{"compound": "tetragonal HfPd₉Te₂", "space_group": "P4/mmm, tetragonal", "method": "r2SCAN", "unit cell volume [Å³]": 199.0, "number of formula units Z": 1}
{"compound": "trigonal F₆Li₂Zr", "method": "optB86b-vdW", "unit-cell volume [Å³]": 100.4, "number of formula units Z": 1, "volume per atom [Å³]": 11.16}
{"compound": "Pt2Ag5", "space_group": "C2/m", "method": "r2SCAN", "conventional cell volume (14 atoms) [Å³]": 232.1}
{"compound": "hexagonal Pd₅Sr", "space_group": "P6/mmm, hexagonal", "method": "r2SCAN", "volume of the unit cell (6 atoms) [Å³]": 111.3}
{"compound": "tetragonal N₂NbTi", "space_group": "P4/mmm, tetragonal", "method": "PBE", "unit cell volume (4 atoms) [Å³]": 41.28}
{"compound": "tetragonal AlSe₂Tl", "space_group": "I4/mcm, tetragonal", "method": "r2SCAN", "volume of the unit cell (16 atoms) [Å³]": 426.1}
{"compound": "Ge2Si3Se5", "space_group": "C2", "method": "r²SCAN+rVV10", "unit cell volume (40 atoms) [Å³]": 1010, "volume per atom [Å³]": 25.24}
{"compound": "tetragonal Cu₄InMg₃", "space_group": "I4/mmm, tetragonal", "method": "HSE06", "cell volume V [Å³]": 253.7, "number of atoms in the cell": 16}
{"compound": "Mo2O5Cl2", "space_group": "Cmc21", "method": "r2SCAN", "volume of the unit cell [Å³]": 660.6, "number of formula units Z": 4, "volume per atom [Å³]": 18.35}
{"compound": "MgRuSe4", "space_group": "P21/c", "method": "r2SCAN", "unit cell volume [Å³]": 239.8, "number of formula units Z": 2, "volume per atom [Å³]": 19.98}
{"compound": "tetragonal AlNaS₂", "space_group": "I4̄2d, tetragonal", "method": "LDA", "volume of the unit cell [Å³]": 341.2, "number of formula units Z": 4}
{"compound": "trigonal ErPd₃Zn₂", "space_group": "P3̄m1, trigonal", "method": "r2SCAN", "unit-cell volume [Å³]": 96.24, "number of formula units Z": 1}